At the r2SCAN+rVV10 with HSE06 band edges level, Eu on Cd's site in Cd4Se3S in Pmn21 (site 4b at 0.24 0.67 0.0, in the growth that favours it most) shows a formation energy with Fermi level at valence band top (charge +1) of 0.50 eV and a formation energy with Fermi level at valence band top (charge 0) of 1.16 eV.

At the r²SCAN level, CaMgIn5 in P4/mmm (remark: metallic, and in good metals electrons carry most of the heat) shows a bulk over shear modulus of 2.42, a longitudinal sound speed of 3.29 km/s, a transverse sound speed of 1.70 km/s, a mean sound speed of 1.90 km/s, a Debye temperature of 191 K and a minimum lattice thermal conductivity of 0.42 W/(m K).

At the r²SCAN level, a (103)-oriented surface of Ca2YW2O8(AsO4) in I41/a, #88 (terminated by Ca2YO2 over O) shows an outer atoms move out from slab middle (Ca) of -0.24 Å and an outer atoms move out from slab middle (Y) of -0.36 Å.

At the HSE06 level, C32H32N2O4S4 in P-1 shows a theoretical least direct gap of 1.85 eV and a theoretical band gap with spin-orbit coupling of 1.82 eV.

According to HSE06, black dioptase (CuSiO3) in R-3, #148 has a sizes of the largest moments within atomic spheres (Cu) of 0.75 μB.

According to r²SCAN, Cu2TaO4 in Ccc2 has a net magnetic moment of 0.0 μB/atom.

According to r2SCAN with HSE06 band edges, europium replacing lead in Pb3ZrTi2O9 in Pmm2, #25 (site 1a: 0 0 0) has a zero phonon line (hole capture at charge 0) of 1.72 eV, a relaxation energy (hole capture at charge 0) of 0.57 eV, a classical barrier to nonradiative capture (hole capture at charge 0) of 0.57 eV and an emission peak if radiative (hole capture at charge 0) of 1.14 eV.

According to r²SCAN, NaCa2ReO6 in P21/c, #14 has a field gradient Vzz (Na) of -0.59 ×10²¹ V/m², a field gradient's asymmetry (Na) of 0.58, a quadrupole coupling size (Na) of 1.49 MHz, a highest NQR line (Na) of 0.787 MHz, a field gradient Vzz (Ca) of -2.69 ×10²¹ V/m² and a field gradient's asymmetry (Ca) of 0.92.